crystal  space group  functional  result
SiSe2  C2/c  r²SCAN  unit cell volume (Z = 16) 1254 Å³
MoIr2O7  P21/c  r2SCAN+rVV10  cell volume V (80 atoms) 886.4 Å³; volume per atom 11.08 Å³
Pd4PtTa2  C2/m  PBEsol  conventional cell volume 213.1 Å³; number of formula units Z 2; volume per atom 15.22 Å³
MnBaSb2  I4/mmm  PBEsol  volume of the conventional unit cell 460.2 Å³; number of formula units Z 4
AlIrMo3Ti3  R3  rev-vdW-DF2  volume of the unit cell (hexagonal axes, 24 atoms) 371.0 Å³
In2PtSr  Cmcm  MACE-MPA-0 (machine-learned potential)  unit cell volume 401.6 Å³; number of formula units Z 4
Sc4RuZn  P4/mmm  PBEsol  cell volume 117.4 Å³; number of atoms in the cell 6
Ag3AsSe4  P-43m  PBEsol  unit-cell volume (Z = 1) 202.4 Å³
Co3ZrB2  R-3m  PBE  cell volume (hexagonal axes, 54 atoms) 552.4 Å³
Cd2GeP4  Pnma  r²SCAN  cell volume (28 atoms) 613.8 Å³
AsN9  R-3  rev-vdW-DF2  conventional cell volume (hexagonal axes) 885.7 Å³; number of formula units Z 6; volume per atom 14.76 Å³
CoCaGeSi2  I4mm  mBEEF  unit cell volume (10 atoms) 162.4 Å³
Pt2ZrMg  Cmcm  PBEsol  unit-cell volume (Z = 4) 280.9 Å³
In2MnSe2S2  R3m  r2SCAN+rVV10  unit-cell volume (hexagonal axes, 21 atoms) 515.6 Å³
Hf4Fe2Sn5  P2/m  r²SCAN  unit cell volume (Z = 1) 223.3 Å³
rutile titania  P42/mnm  optB86b-vdW  conventional cell volume 62.82 Å³; number of formula units Z 2; volume per atom 10.47 Å³
MnLuSi2  I41/amd  r²SCAN  unit cell volume (Z = 8) 513.9 Å³
YKSe2  R-3m  r2SCAN+rVV10  unit cell volume (hexagonal axes, Z = 3) 342.5 Å³; volume per atom 28.54 Å³
Nb2CSi  Pmmn  r²SCAN  unit cell volume 114.0 Å³; number of atoms in the cell 8
WC-type vanadium mononitride  -  HSE06  unit cell volume (Z = 1) 16.55 Å³
forsterite (Mg2SiO4)  Pnma  rev-vdW-DF2  unit cell volume 294.3 Å³; number of formula units Z 4
VSiC2  P3m1  AM05  cell volume 86.91 Å³; number of atoms in the cell 8
Lu2NaHF6  C2/m  r²SCAN  unit cell volume (80 atoms) 992.8 Å³
AmIF  P4/nmm  r2SCAN+rVV10  volume of the unit cell 152.4 Å³; number of atoms in the cell 6